With r2SCAN+rVV10, we obtain for AuI3Li2 (P-421m, no. 113) a unit cell volume (24 atoms) of 785.0 Å³.

Calculations on Cd3Se3TeZn (Pmm2, no. 25) with vdW-DF yield a unit cell volume of 253.4 Å³ and a number of atoms in the cell of 8.

Calculations on Hf2Zr4TiVN4 (Imm2) with r²SCAN yield a cell volume V of 353.4 Å³ and a number of atoms in the cell of 24.

With r2SCAN+rVV10, we obtain for HfNNbOS2 (R3m, no. 160) a volume of the unit cell (hexagonal axes, 18 atoms) of 284.8 Å³ and a volume per atom of 15.82 Å³.